Computed values

CaPdSiZn2 in Imm2 by DFT-r2SCAN -> elastic tensor component C44 33.2 GPa, elastic tensor component C55 34.2 GPa, elastic tensor component C66 24.5 GPa
Y3ZnGa3Ge2 in P-62m by DFT-r2SCAN -> elastic tensor component C11 125 GPa, elastic tensor component C12 62.6 GPa, elastic tensor component C13 52.0 GPa, elastic tensor component C33 153 GPa, elastic tensor component C44 51.7 GPa
Ag2FS in Imma by DFT-r2SCAN -> elastic tensor component C11 122 GPa, elastic tensor component C13 71.7 GPa, elastic tensor component C22 125 GPa, elastic tensor component C23 60.2 GPa, elastic tensor component C33 127 GPa
LiPdGa2 in Fm-3m by DFT-r2SCAN -> elastic tensor component C11 114 GPa, elastic tensor component C12 94.7 GPa, elastic tensor component C44 70.7 GPa
Pt2TiGa in Pmmn by DFT-r2SCAN -> elastic tensor component C44 3.2 GPa, elastic tensor component C55 32.6 GPa, elastic tensor component C66 43.4 GPa
C2H12F6N2Si in Pnnm by r²SCAN+rVV10 -> elastic tensor component C44 4.5 GPa, elastic tensor component C55 2.4 GPa, elastic tensor component C66 8.0 GPa
Ga2La6Sn in Immm by DFT-r2SCAN -> elastic tensor component C11 57.3 GPa, elastic tensor component C12 21.7 GPa, elastic tensor component C13 39.9 GPa, elastic tensor component C22 55.0 GPa, elastic tensor component C23 23.0 GPa, elastic tensor component C33 51.7 GPa
AsTe3 in Cmmm by r²SCAN+rVV10 -> elastic tensor component C44 30.6 GPa, elastic tensor component C55 4.8 GPa, elastic tensor component C66 8.5 GPa
GeMoO8Y2 in I-4 by DFT-r2SCAN -> elastic tensor component C16 -45.4 GPa
HO9Sr2V3 in P2_1/m by r²SCAN+U -> elastic tensor component C11 149 GPa, elastic tensor component C12 71.2 GPa, elastic tensor component C13 47.0 GPa, elastic tensor component C22 125 GPa, elastic tensor component C23 65.1 GPa, elastic tensor component C33 188 GPa
Ag2GaS4Y in P1 by DFT-r2SCAN -> elastic tensor component C44 21.0 GPa, elastic tensor component C55 14.8 GPa, elastic tensor component C66 12.2 GPa, elastic tensor component C14 -3.9 GPa, elastic tensor component C15 -5.6 GPa, elastic tensor component C16 0.0 GPa
In3MgRhY in Pmma by DFT-r2SCAN -> elastic tensor component C44 53.4 GPa, elastic tensor component C55 44.6 GPa, elastic tensor component C66 61.9 GPa